DFT results

When VC in P-6m2 is calculated with r2SCAN (remark: another spin order may be lower), the net magnetic moment is 0.82 μB/formula unit.
When TlCr₅Se₈ in No. 12 is calculated with rVV10, the total magnetization per formula unit is 3.00 Bohr magnetons.